[DFT (r2SCAN)] Ta3Nb4W4 (#12): plasma frequency = 6.02 eV, rms Fermi velocity = 5.11 ×10⁵ m/s, resistivity times mean free path = 7.89 ×10⁻¹⁶ Ω m², lowest plasma frequency = 5.81 eV, highest plasma frequency = 6.25 eV, resistivity times mean free path along best axis = 7.25 ×10⁻¹⁶ Ω m²
[r²SCAN+rVV10] Rb6MgCl8 (#225): formation energy = -2.26 eV/atom
[r²SCAN with HSE06 band edges] BeP2 (C2/c), Ge on P's site, site 4e at 0 0.56 0.25, in the growth that favours it most: formation energy with Fermi level in mid gap = 1.05 eV
[r²SCAN+rVV10] AgCd2AlTe4 (#121): energy above hull = 1 meV/atom, cohesive energy = 2.91 eV/atom, density = 5.58 g/cm³, formation energy with spin-orbit coupling = -0.447 eV/atom
[AM05] ordered CaZr0.5Ti0.5O3 (#12): calculated band gap = 2.78 eV
[DFT (PBEsol)] BaCoSeSO8 (Cm), spins parallel: lattice constant a = 8.271 Å, lattice constant b = 5.384 Å, lattice constant c = 7.685 Å, density = 4.241 g/cm³, mean distance to the nearest neighbour = 1.703 Å
[G0W0 with spin-orbit coupling] ordered In0.125Al0.875N (#8): calculated band gap = 5.16 eV
[DFT (r2SCAN)] BiPdSbO6 (#163), 600 K: median free path (heat carriers) = 11 nm, median speed (heat carriers) = 2.3 km/s, median lifetime (heat carriers) = 5.5 ps
[DFT (r2SCAN)] Pd4GeSb (#62): formation energy = -0.47 eV/atom
[hybrid DFT (HSE06)] Ni3In2Se2 (R-3m), at 16 GPa: lowest optical phonon at the zone centre (negative if imaginary) = 95.62 cm⁻¹
[DFT (r2SCAN)] Rb2GaTe3O12 (R-3m): net magnetic moment = 0.06 μB/atom
[DFT (r2SCAN)] Ba2ZnSc(BO3)3 (P-1): rms displacement at 298 K (Ba, a) = 0.084 Å, rms displacement at 298 K (Ba, b) = 0.094 Å, rms displacement at 298 K (Ba, c) = 0.092 Å, rms displacement at 298 K (Zn, a) = 0.101 Å, rms displacement at 298 K (Zn, b) = 0.103 Å, rms displacement at 298 K (Zn, c) = 0.085 Å
[r²SCAN+U] Ca2CrTaO6 (#11): electron density of states mass = 1.1 m_e, effective density of conduction states at 300 K = 2.8e+19 per cm³, distance to the next conduction band of its spin = 0.03 eV, hole mass = 10 m_e, hole density of states mass = 18 m_e, effective density of valence states at 300 K = 1.9e+21 per cm³
[r²SCAN+U shifted to the HSE06 gap] Ba4FeRh2O9 (#150): onset of direct absorption at 10 per μm = 1.94 eV, efficiency of an ideal solar cell 0.5 μm thick by direct absorption = 25.9 %
[r²SCAN+U] BaFeSi4O10 (P4/nmm): mean Bader basin volume (Ba) = 24.9 Å³, mean Bader basin volume (Fe) = 15.6 Å³, mean Bader basin volume (Si) = 2.7 Å³, mean Bader basin volume (O) = 17.6 Å³
[PET-OMat-S (machine-learned potential)] InAl2N3 (#156), [0001] axis strained uniaxially by -1%: energy relative to the unstrained cell = 1.343 meV/atom, uniaxial stress, positive in tension = -3.434 GPa
[r²SCAN+rVV10 with HSE06 band edges] silver aluminum ditelluride (#122), tellurium-on-aluminum antisite, in the growth environment that most promotes this defect: formation energy with Fermi level in mid gap = 1.47 eV
[DFT (PBEsol)] GeS2 (I-42d), +1.2% biaxial strain in the (110) plane: lowest optical phonon at the zone centre (negative if imaginary) = 85.72 cm⁻¹
[DFT (r2SCAN)] Sr3Au2In7 (R-3m): permittivity at 633 nm (ε1) = -14, permittivity at 633 nm (ε2) = 16
[DFT (r2SCAN)] NbCo3Ga2 (#123): shear modulus = 82.8 GPa, Young's modulus = 212 GPa, Poisson ratio = 0.28, density = 8.93 g/cm³, hydrostatic bulk modulus = 158 GPa, universal anisotropy index = 1.1
[r²SCAN with HSE06 band edges] ordered Mg0.5Hg0.5O (#166), mercury-on-magnesium antisite, in equilibrium with the host's decomposition products: formation energy with Fermi level in mid gap = 1.00 eV
[DFT (r2SCAN)] behierite (tantalum orthoborate): formation energy = -2.93 eV/atom
[r²SCAN+SOC] C12H22N4O2 (Fdd2): valence spin splitting = 0.00 meV, conduction spin splitting = 0.00 meV
[DFT (r2SCAN)] Sr2MgReO6 (#12): plasma frequency = 1.64 eV, rms Fermi velocity = 1.88 ×10⁵ m/s, resistivity times mean free path = 37.6 ×10⁻¹⁶ Ω m², lowest plasma frequency = 1.44 eV, highest plasma frequency = 1.84 eV, resistivity times mean free path along best axis = 31.2 ×10⁻¹⁶ Ω m²